* LaCr2C2 (space group No. 70): DFT-r2SCAN interband ε2 (0.5 eV) 43, interband ε2 (0.75 eV) 30, interband ε2 (1 eV) 33, interband ε2 (1.25 eV) 28, interband ε2 (1.5 eV) 23, interband ε2 (2 eV) 17
* Mg2Cu3In (space group No. 194): DFT-r2SCAN interband ε2 (0.5 eV) 87, interband ε2 (0.75 eV) 55, interband ε2 (1 eV) 35, interband ε2 (1.25 eV) 38, interband ε2 (1.5 eV) 34, interband ε2 (2 eV) 27
* Ni2Ga (space group P-3m1): DFT-r2SCAN interband ε2 (3 eV) 6.5, interband ε2 (5 eV) 9.4
* Ca2Au4Zn3Ge (space group No. 115): DFT-r2SCAN interband ε2 (3 eV) 4.5, interband ε2 (5 eV) 5.5
* ZrFe4Sb (space group No. 216): DFT-r2SCAN interband ε2 (3 eV) 18, interband ε2 (5 eV) 8.5
* CrMnRuSb (space group No. 216): DFT-r2SCAN interband ε2 (0.5 eV) 23, interband ε2 (0.75 eV) 18, interband ε2 (1 eV) 15, interband ε2 (1.25 eV) 15, interband ε2 (1.5 eV) 17, interband ε2 (2 eV) 18
* YScAg (space group No. 107): DFT-r2SCAN interband ε2 (3 eV) 6.4, interband ε2 (5 eV) 3.9
* Zr5BiAs2 (space group I4/mcm): DFT-r2SCAN interband ε2 (3 eV) 11, interband ε2 (5 eV) 11